Computed values

Compound, Symmetry, Method, Mean interband ε″ (800–2500 nm)
trigonal TiV3W2, "P-3m1, #164", DFT-r2SCAN, 52
orthorhombic Ir5Rh, "Cmmm, #65", DFT-r2SCAN, 56
orthorhombic CuPd2Zr, "Pmmn, #59", DFT-r2SCAN, 22
tetragonal BaMgPdSn2, "I-4m2, #119", DFT-r2SCAN, 15
tetragonal CoMn2V, "P4/mmm, #123", DFT-r2SCAN, 29
orthorhombic Ag3AuPd2, "Cmmm, #65", DFT-r2SCAN, 20
orthorhombic Ca3Ge2Si2, "Immm, #71", DFT-r2SCAN, 17
ScWB4, Immm, DFT-r2SCAN, 24
YCu2Se3, C2/m, DFT-r2SCAN, 5.9
Li2La3Pb4, C2/m, DFT-r2SCAN, 21
trigonal Ag10GaMg6, "P-31m, #162", DFT-r2SCAN, 39
monoclinic HfPd3Zr, "C2/m, #12", DFT-r2SCAN, 33
monoclinic As2GeS3Y6, "C2/m, #12", DFT-r2SCAN, 1.9
DyAuIn, P-62m, DFT-r2SCAN, 27
orthorhombic HfIr4ScSi2, "Amm2, #38", DFT-r2SCAN, 36
tetragonal Co5Ga2Ti, "I4/mmm, #139", DFT-r2SCAN, 33